At the r²SCAN+rVV10 with HSE06 band edges level, Fd-3m C (111) with a Fm-3m ZrN (100) overlayer, fit 3 (remark: this method failed a lab check: a barrier's change between two metals on one substrate) shows an electron barrier of 4.19 eV and a hole barrier of 1.12 eV.